DFT results

BaLi4As2 (barium lithium arsenide) in R-3m, rhombohedral by AM05 -> hole effective mass mh* harmonically averaged over directions 0.356 m0
LiBa2AgP2 (lithium barium silver phosphide) in P-6m2, hexagonal by DFT (LDA) -> hole effective mass mh* harmonically averaged over directions 0.147 m0
NaAuH2S2 in Pm, on the lattice of NaAgH2S2 by SCAN -> hole effective mass mh* harmonically averaged over directions 1.340 m0
Bi1 Ge1 Se3 in P-31m, trigonal by optPBE-vdW -> hole effective mass mh* harmonically averaged over directions 0.304 m0
O6 Ru1 Sr1 Te1 in P312, trigonal by SCAN -> hole effective mass mh* harmonically averaged over directions 1.950 m0, max. atomic spin moment ms 1.500 μ_B
MgLa2ZrO6 in R-3, +1.5% biaxial strain in the (0001) plane by DFT-r2SCAN -> hole effective mass mh* harmonically averaged over directions 1.143 m0, 50th-percentile optical transition energy 8.691 eV, strain energy Es 6.111 meV per atom, average in-plane stress (tensile positive) 5.154 GPa
Al1 As2 B2 Ga1 P2 in Pm, monoclinic by DFT-r2SCAN -> hole effective mass mh* harmonically averaged over directions 0.247 m0, highest phonon frequency at q = 0 for the cell used in the calculation 683.7 cm⁻¹, GaAlB2P4–GaAlB2As4 mixing energy (Pm endmembers as reference) 11.43 meV per atom
H1 I1 Te1 Zr1 in R3m, rhombohedral by DFT (LDA) -> hole effective mass mh* harmonically averaged over directions 0.601 m0
Ag2 Ba1 Ge1 S2 Te2 in C2, monoclinic by DFT-r2SCAN -> hole effective mass mh* harmonically averaged over directions 0.592 m0
Ge1 Si9 in R3m, rhombohedral by DFT-r2SCAN -> hole effective mass mh* harmonically averaged over directions 0.209 m0
Ga1 In1 S3 Te1 Zn1 in P1, triclinic by DFT-PBEsol -> hole effective mass mh* harmonically averaged over directions 0.362 m0, GH 21.38 GPa, VRH Young's modulus 54.42 GPa, highest phonon frequency at q = 0 for the cell used in the calculation 331.1 cm⁻¹, ν (Hill average) 0.273, longitudinal wave speed cL in a polycrystal 3.866 km s⁻¹
AuAlS2 (gold aluminum sulfide) in Ibam, orthorhombic by rev-vdW-DF2 -> hole effective mass mh* harmonically averaged over directions 0.288 m0, GH 17.05 GPa, VRH Young's modulus 42.91 GPa, energy relative to the R-3m phase 43.54 meV per atom, ν (Hill average) 0.258